Simulation summary

Q: What does DFT-PBEsol give for SrMgO4 in C2?
A: The ε(0) is 9.0.

Task: estimate the DFT (r2SCAN) result for Hf7ZrO16 in P-1.
Answer: ε(0) 18.0

Task: estimate the DFT (r2SCAN) result for orthorhombic BaCu2HfS4 in I222.
Answer: ε(0) 13.0

Q: What does r²SCAN+rVV10 and PBEsol+U give for orthorhombic BaCaMnTe3 in Cmcm?
A: The ε(0) is 12.7.

Q: What does hybrid DFT (HSE06) give for stibnite (antimony trisulfide)?
A: The ε(0) is 68.0.
Experimentally, it has a static permittivity of 180 (stibnite, along c, 298 K, eps33, at 1 kHz).

Q: What does HSE06+D3 give for cubic sodium chlorate in P213?
A: The ε(0) is 5.0.
When it is measured, the static permittivity is 5.76 (single crystal, constant stress).

Q: What does DFT-PBEsol give for monoclinic Li3H3I2ClBr3 in Cm?
A: The ε(0) is 6.2.

Q: What does r²SCAN and r²SCAN+rVV10 give for monoclinic C2H9Ag2N2S3Sb in Pc?
A: The ε(0) is 7.8.

Task: estimate the DFT (r2SCAN) result for fluorite ceria.
Answer: ε(0) 28.5
When it is measured, the static permittivity is 26 (cubic).

Task: estimate the DFT (r2SCAN) result for CaTaSbO6 in P-31c.
Answer: ε(0) 13.5

Task: estimate the DFT (r2SCAN) result for SnIrSe in P21/c.
Answer: ε(0) 27.5

Q: What does r²SCAN+D3(BJ)-ATM give for tetragonal CsP3 in I4/mcm?
A: The ε(0) is 6.3.

Task: estimate the DFT (r2SCAN) result for MgInAlSe4 in I-4 (+1.5% biaxial strain in the (110) plane, other dimensions held).
Answer: ε(0) 8.3

Task: estimate the DFT (r2SCAN) result for AcHgO6I in P312 (+3% biaxial strain in the (10-10) plane, other dimensions held).
Answer: ε(0) 17.8

Q: What does DFT-PBEsol give for trigonal RbLiSnCl6 in P312 (under 3 GPa)?
A: The ε(0) is 6.5.

Q: What does DFT-PBEsol give for monoclinic BeMg3SeTeS2 in Cm (uniaxially strained by +0.8% along [010])?
A: The ε(0) is 7.8.